DFT results

GdRuO4 [Pc]; r2SCAN (remark: not an altermagnet); spin polarisation of a current along its best direction 0.00 %; largest altermagnetic splitting 0.00 eV; mean altermagnetic splitting 0.000 eV